Simulation summary

At the r²SCAN level, Ti2V3Ni [#166] shows an energy above the convex hull of 18 meV/atom, a crystal binding energy relative to isolated atoms of 4.80 eV/atom, a N(EF) of 0.88 per eV per atom, a γ_band of 12.42 mJ/(mol K²) and a mass density of 6.04 g/cm³.

At the r2SCAN+rVV10 level, Pt3RhTe8 [R-3m] shows an energy above the convex hull of 46 meV/atom, a crystal binding energy relative to isolated atoms of 4.09 eV/atom, a N(EF) of 0.27 per eV per atom, a γ_band of 7.8 mJ/(mol K²), a mass density of 8.76 g/cm³ and a formation energy E_f calculated with spin–orbit coupling (SOC) of -0.395 eV/atom.

According to r²SCAN, Pr3Pt3Sb4 [#220] (remark: 4f levels left out) has an energy above the convex hull of 38 meV/atom, a N(EF) of 0.70 per eV per atom, a γ_band of 16.5 mJ/(mol K²), a mass density of 9.96 g/cm³ and a formation energy E_f calculated with spin–orbit coupling (SOC) of -1.127 eV/atom.

At the r²SCAN level, SrNi12Si6 [#166] shows an energy above the convex hull of 86 meV/atom, a crystal binding energy relative to isolated atoms of 4.96 eV/atom, a N(EF) of 0.52 per eV per atom, a γ_band of 23.6 mJ/(mol K²) and a mass density of 6.56 g/cm³.

According to r²SCAN, the Pd3Sn-based alloy with site fractions of 7/15 Ni on the Pd sublattice and 2/5 Zn on the Sn sublattice (remark: it fails the test of stability) has an excess volume relative to the pure elements of -8.84 %, a formation enthalpy of -0.276 eV/atom and an energy relative to competing phases of 0.10 eV/atom.

At the r²SCAN level, Y2Mg3Fe2 [#65] shows an energy above the convex hull of 113 meV/atom, a crystal binding energy relative to isolated atoms of 3.21 eV/atom, a N(EF) of 0.58 per eV per atom, a γ_band of 9.66 mJ/(mol K²) and a mass density of 3.81 g/cm³.

At the PBEsol+DMFT level, V2Mn4GeSi [#123] (P4/mmm atomic arrangement with 100% mixed pairs) shows an electronic specific heat coefficient of 24.608 mJ/(mol K²).

According to r²SCAN, Ti4GeSe8 [#166] has an energy above the convex hull of 73 meV/atom, a crystal binding energy relative to isolated atoms of 4.42 eV/atom, a N(EF) of 0.47 per eV per atom, a γ_band of 14.6 mJ/(mol K²) and a mass density of 5.02 g/cm³.

According to r2SCAN+U, AgCuFeF6 [#15] has a vibrational contribution to the entropy at 50 K of 31.5 J/(mol K), a vibrational contribution to the entropy at 100 K of 85.5 J/(mol K), a vibrational contribution to the entropy at 200 K of 180.9 J/(mol K), a vibrational contribution to the entropy at 298 K of 252.9 J/(mol K), a vibrational contribution to the entropy at 600 K of 397.8 J/(mol K) and a vibrational contribution to the entropy at 1000 K of 509.4 J/(mol K).

According to r²SCAN, a-Co0.89B0.11 (remark: a learned potential made the glass; some cells are partly ordered) has a phonon contribution to the entropy at room temperature of 3.28 k_B per atom and a vibrational zero-point energy of 42.8 meV/atom.

At the PBEsol+DMFT level, LaTiAu2Zn [#119] shows an electronic specific heat coefficient of 14.250 mJ/(mol K²).

According to r²SCAN, Li2PtF6 [#136] has a vibrational contribution to the entropy at 50 K of 14.4 J/(mol K), a vibrational contribution to the entropy at 100 K of 48.6 J/(mol K), a vibrational contribution to the entropy at 200 K of 126.0 J/(mol K), a vibrational contribution to the entropy at 298 K of 191.7 J/(mol K), a vibrational contribution to the entropy at 600 K of 330.3 J/(mol K) and a vibrational contribution to the entropy at 1000 K of 440.1 J/(mol K).